DFT results

Q: What does HSEsol give for Ba1 Bi1 Na1 in P-62m, No. 189?
A: The net magnetization is 0.00 μB/atom.

Q: What does r²SCAN give for N1 Ni1 Zr2 in Cmcm, No. 63?
A: The net magnetization is 0.00 μB/atom.

Q: What does r²SCAN+U give for H1 Ni1 O4 Os1 in P21, No. 4?
A: The net magnetization is 0.00 μB/atom.

Q: What does r²SCAN give for Li5 P1 in P-3m1, No. 164?
A: The net magnetization is 0.00 μB/atom.